Simulation summary

Q: What does HSE06+D3(BJ) give for CdCl2 in P3m1?
A: The volume of the unit cell (Z = 3) is 218.7 Å³.

Q: What does r2SCAN meta-GGA give for LuCu4Ag in F-43m?
A: The volume of the unit cell is 345.6 Å³ and the number of atoms in the cell is 24.